Calculated properties

Task: estimate the r2SCAN result for Cs2BaXeO6 (space group #225).
Answer: volume of the conventional unit cell (Z = 4) 732.8 Å³

Task: estimate the r2SCAN result for Fe2CoPd (space group #225).
Answer: volume of the conventional unit cell (Z = 4) 205.1 Å³

Q: What does r2SCAN+D3(BJ) give for Ta2V3Al (space group #166)?
A: The volume of the conventional unit cell (hexagonal axes, 18 atoms) is 266.5 Å³.

Q: What does r2SCAN give for Y6MgS8 (space group Fm-3m)?
A: The volume of the conventional unit cell is 1327 Å³, the number of atoms in the cell is 60 and the volume per atom is 22.12 Å³.

Q: What does PBE give for HCdOCl (space group #186)?
A: The volume of the conventional unit cell (8 atoms) is 128.8 Å³.

Task: estimate the r2SCAN result for ZnGeO3 (zinc metagermanate) (space group #163).
Answer: volume of the conventional unit cell (20 atoms) 199.6 Å³

Q: What does HSE12 give for W2MoSi2C5 (space group #156)?
A: The volume of the conventional unit cell is 116.4 Å³ and the number of formula units Z is 1.

Task: estimate the r2SCAN+rVV10 result for K2TiPo3 (space group C2/c).
Answer: volume of the conventional unit cell (Z = 4) 913.0 Å³ and volume per atom 38.04 Å³

Task: estimate the PBEsol result for Mg2CdCu4O7 (space group R3m).
Answer: volume of the conventional unit cell (hexagonal axes) 501.1 Å³, number of atoms in the cell 42 and volume per atom 11.93 Å³

Task: estimate the PBEsol result for YErV2O8 (space group #82).
Answer: volume of the conventional unit cell (Z = 2) 277.4 Å³ and volume per atom 11.56 Å³

Q: What does r2SCAN give for Sr4AuZn3 (space group Pmm2)?
A: The volume of the conventional unit cell is 246.8 Å³ and the number of atoms in the cell is 8.

Q: What does PBEsol give for diamond-cubic germanium?
A: The volume of the conventional unit cell is 184.0 Å³ and the number of atoms in the cell is 8.

Q: What does r2SCAN+rVV10 give for Sc2MgGeP4 (space group #10)?
A: The volume of the conventional unit cell is 1598 Å³ and the number of atoms in the cell is 80.

Q: What does r2SCAN+D3(BJ) give for C3H3IO2 (space group #64)?
A: The volume of the conventional unit cell is 960.2 Å³ and the number of atoms in the cell is 72.

Q: What does PET-MAD-S 1.6 (machine-learned potential) give for Sn8GePb7 (space group #81)?
A: The volume of the conventional unit cell is 597.1 Å³ and the number of formula units Z is 1.

Q: What does HSEsol give for Ti2ZnIn (space group #123)?
A: The volume of the conventional unit cell is 66.50 Å³ and the number of atoms in the cell is 4.